Calculated properties

DFT-r2SCAN gives the Fe-Pt compound FePt₈ (I4/mmm) a shear modulus of 87.0 GPa, a Young's modulus of 235 GPa, a Poisson ratio of 0.35, a density of 19.9 g/cm³, a hydrostatic bulk modulus of 261 GPa and a universal anisotropy index of 0.45. r2SCAN+rVV10 shifted to the HSE06 gap predicts that Na₄Sr₂GeP₄ (Cc) has a refractive index at 589 nm (at 20° from a) of 2.84, a refractive index at 589 nm (at 21° from c) of 2.93 and a refractive index at 589 nm (along b) of 2.94. r2SCAN+rVV10 predicts that Cs3RhCl6 (C2/m) has a shear modulus of 5.7 GPa, a Young's modulus of 15.6 GPa, a Poisson ratio of 0.37, a density of 3.62 g/cm³, a hydrostatic bulk modulus of 19.8 GPa and a universal anisotropy index of 6.3. r2SCAN+rVV10 predicts that Cs5V2S6 (C2/c) has a net magnetic moment of 0.00 μB/atom. DFT-r2SCAN predicts that the scandium manganese germanide ScMnGe₂ (Immm) has a nearest neighbours (Ge–Ge) of 2.42 Å, a nearest neighbours (Mn–Ge) of 2.50 Å and a nearest neighbours (Sc–Ge) of 2.72 Å. r2SCAN+U+rVV10 predicts that the thallium copper nickel bromide Tl₃Cu₂NiBr₉ (P3̄m1) has a net magnetic moment of 0.00 μB/atom. DFT-r2SCAN gives PdSn2 (Fm-3m) (+3% uniaxial strain along [001]) a lowest optical phonon at the zone centre (negative if imaginary) of 113.4 cm⁻¹. DFT-r2SCAN predicts that Sc7Au3N2 (Cmmm) has an absorption of a small sphere in water (400 to 700 nm) of 19 μm²/μm³ and an absorption of a small sphere in water (700 to 1350 nm) of 7.1 μm²/μm³. DFT-r2SCAN predicts that the Co-Ni-Pt compound CoNi₄Pt₇ (P1̄) has a mean Bader charge (Co) of 0.67 e, a mean Bader charge (Ni) of 0.41 e and a mean Bader charge (Pt) of -0.33 e. DFT-r2SCAN predicts that LaRu2GeN (Cmcm) has an elastic constant (C44) of 62.2 GPa, an elastic constant (C55) of 92.8 GPa and an elastic constant (C66) of 67.1 GPa. r2SCAN+rVV10 predicts that Na2SnCl4 (Fmm2) has a net magnetic moment of 0.00 μB/atom. r2SCAN+rVV10 shifted to the HSE06 gap gives Rb12O5F2 (C2/m) a refractive index at long wavelengths of 1.73, an electronic permittivity of 2.99, a refractive index at 589 nm of 1.82, a birefringence at long wavelengths of 0.039, a birefringence at 589 nm of 0.049 and an onset of direct absorption at 1 per μm of 2.68 eV. r2SCAN with spin–orbit coupling predicts that the copper magnesium gallium selenide CuMg₂GaSe₄ (I4̄2m) has a undoped carriers of each sign (900 K) of 1.3e+16 per cm³. DFT-r2SCAN gives the Gd-Mg-Ag compound GdMg₂Ag (Fm3̄m) an interband ε2 (3 eV) of 9.0 and an interband ε2 (5 eV) of 7.6. DFT-r2SCAN predicts that 2H delafossite silver aluminum oxide has a theoretical band gap of 1.91 eV. When AgAlO2 (β, cristobalite type) is measured, the band gap is 2.95 eV. DFT-r2SCAN predicts that the magnesium rhodium iridium carbide MgRh₂IrC (P4/mmm) has a bulk modulus of 232 GPa. r2SCAN with HSE06 band edges predicts that a calcium-on-hafnium antisite defect (CaHf) in perovskite calcium hafnium sulfide (remark: further charges may be stable) has a transition level above valence band (-1/-2) of 0.38 eV and a transition level below conduction band (-1/-2) of 1.96 eV. r2SCAN+U predicts that the iron chromium oxide Fe₃Cr₂O₆ (P1̄) has a bulk modulus of 149 GPa. r2SCAN+U, Reuss's bound at 300 K predicts that the barium vanadium oxide BaV₁₀O₁₇ (C2/c) has a Reuss bulk modulus at 300 K by r2SCAN+U of 169.3 GPa. r2SCAN+rVV10 predicts that Ag₂In₂TeSe₃ (C2) (at a temperature of 300 K) has a lattice thermal conductivity (a) of 0.70 W/(m K), a lattice thermal conductivity (b) of 0.61 W/(m K) and a lattice thermal conductivity (c) of 0.73 W/(m K). DFT-r2SCAN gives the La-Mn-Co compound La₂Mn₂Co₁₅ (R3̄m) an electrons per atom (filled shells, La 5d) of 2.7, a band centre from the Fermi level (filled shells, La 5d) of -2.76 eV, an electrons per atom (filled shells, La 4f) of 0.2, a band centre from the Fermi level (filled shells, La 4f) of -1.91 eV, an electrons per atom (filled shells, Mn 3d) of 5.7 and a band centre from the Fermi level (filled shells, Mn 3d) of -2.56 eV. DFT-r2SCAN gives strontium metaniobate (P6₃/mcm) an energy above hull of 39 meV/atom, a cohesive energy of 6.62 eV/atom and a density of 4.71 g/cm³. Experimentally, SrNb2O6 (monoclinic, P21/c) has a density of 5.11 g/cm³ (298 K). r2SCAN+rVV10 with HSE06 band edges predicts that Hf(0001) on Na₂O(111) (remark: this method failed a lab check: a barrier's change between two metals on one substrate) has an electron barrier of 2.24 eV and a hole barrier of 1.36 eV. DFT-r2SCAN predicts that Ga₃BAs₄ (R3m) has a lowest optical phonon at the zone centre (negative if imaginary) of 55.57 cm⁻¹, a mean lattice thermal conductivity at 300 K of 20.39 W/(m K), a lattice thermal conductivity across the c axis at 300 K of 21.10 W/(m K) and a mean lattice thermal conductivity at 300 K with a single isotope of each element of 20.78 W/(m K). DFT-r2SCAN gives the Sr-Au-In compound SrAu₂In₃ (C2/m) a states at Fermi level with spin-orbit coupling of 0.36 per eV per atom. DFT-r2SCAN predicts that the sodium hafnium vanadium sulfide Na₃HfV₂S₆ (C2/m) has an energy above hull of 0.0 meV/atom, a cohesive energy of 4.59 eV/atom, a density of 3.98 g/cm³ and a formation energy with spin-orbit coupling of -1.535 eV/atom. HSE06+D3 predicts that AgCuZnSiTe₄ (I4̄) has a net magnetic moment of 0.00 μB/atom. rev-vdW-DF2 gives AlB2N3 (Cm) (+1% biaxial strain in the (001) plane) a volume of 8.9 Å³/atom. DFT-HSE06 gives niobium substituting for hafnium paired with nitrogen substituting for oxygen (NbHf–NO) in m-hafnium dioxide (remark: N_O–Nb_Hf(+6) may not be converged; shallow levels aren't counted) a highest stable charge of 6 e. r2SCAN+rVV10 gives C₈H₁₂Cl₄N₄S₂Zn (P1̄) an energy above hull of 169 meV/atom, a cohesive energy of 4.28 eV/atom and a density of 1.88 g/cm³. DFT-r2SCAN gives the gadolinium bismuth oxide Gd₃BiO₇ (Cmcm) a net magnetic moment of 0.00 μB/atom. DFT-r2SCAN gives the Y-Ag-Zn compound Y₃AgZn (Cmcm) a volume of 25.4 Å³/atom.